| Crystal | Space group | Method | Relative mass increase Δm/m0 for the first Si uptake step [%] |
|---|---|---|---|
| BaTi4O9 | Pmmn | r²SCAN | 4.2 |